Calculated properties

| compound | symmetry | method | result |
|---|---|---|---|
| barium thorium selenide Ba3ThSe7 | Imm2 | hybrid DFT (HSE06) | cell volume 701.1 Å³; number of atoms in the cell 22 |
| HfFeAuSi2 | I-4m2 | DFT-PBEsol | cell volume 148.7 Å³; number of atoms in the cell 10; volume per atom 14.87 Å³ |
| cobalt nickel zinc silicide CoNi4Zn2Si8 | R-3m | DFT (r2SCAN) | cell volume (hexagonal axes, Z = 3) 589.5 Å³ |
| Ga3Se2S | C2/m | HSE06+D3 | cell volume 553.9 Å³; number of formula units Z 4; volume per atom 23.08 Å³ |